MgScCuSn [No. 216] | HISS | volume per atom: 19 Å³/atom